## Ca4Ni3V(P2O7)4 (P1)
r2SCAN+U results
unit cell volume (44 atoms): 501.6 Å³

## K3MgIr2O9 (P63/mmc)
r²SCAN results
unit-cell volume: 398.1 Å³
number of atoms in the cell: 30